Computed values

formula & symmetry & method & result \\
\hline
BaTiS2H2 & Pmm2 & DFT-PBE & volume of the conventional unit cell (6 atoms) 92.62 Å³ \\
Heusler ScCu2In & Fm-3m & PET-OMAD-S (machine-learned potential) & volume of the conventional unit cell 252.0 Å³; number of formula units Z 4 \\
NbNi5 & F-43m & hybrid DFT (HSE06) & volume of the conventional unit cell (Z = 4) 276.7 Å³ \\
VPtS4 & P2/m & PBE+D3(BJ) & volume of the conventional unit cell (Z = 1) 104.2 Å³ \\
boron disulfide (BS2) & P21/c & r²SCAN+rVV10 & volume of the conventional unit cell 488.2 Å³; number of atoms in the cell 24 \\
In5SnSb3Te & P1 & DFT (r2SCAN) & volume of the conventional unit cell (Z = 1) 357.8 Å³; volume per atom 35.78 Å³ \\
La8Bi2AsP3Te2 & C2/m & DFT (r2SCAN) & volume of the conventional unit cell 1015 Å³; number of atoms in the cell 32; volume per atom 31.72 Å³ \\
CsDySeS & P63mc & r²SCAN+rVV10 & volume of the conventional unit cell (8 atoms) 240.0 Å³ \\
NaFeF6 & R-3 & PET-OMat-S (machine-learned potential) & volume of the conventional unit cell (hexagonal axes) 319.0 Å³; number of formula units Z 3 \\
TaPt8 & I4/mmm & PET-OMat-S (machine-learned potential) & volume of the conventional unit cell (18 atoms) 282.9 Å³ \\
Ni4Al5 & I4/mmm & DFT (r2SCAN) & volume of the conventional unit cell (18 atoms) 218.9 Å³ \\
K4I3Cl & Pm-3m & LAK & volume of the conventional unit cell 329.6 Å³; number of atoms in the cell 8 \\